- triclinic MnSi$_{3}$P$_{5}$ (P1): r²SCAN ΔH$_{f}$ -0.17 eV/atom
- cubic Pt$_{6}$AgSb (Fm$\bar{3}$m): r²SCAN ΔH$_{f}$ -0.12 eV/atom
- Pu(SeO3)2 (P21/c): r2SCAN+U ΔH$_{f}$ -1.81 eV/atom
- monoclinic PdV$_{2}$Se$_{4}$S$_{2}$ (C2/m): r2SCAN+rVV10 ΔH$_{f}$ -0.68 eV/atom